Within HSE06+D3, InSbTe3 [Pnma, #62] is found to have a theoretical band gap of 0.83 eV.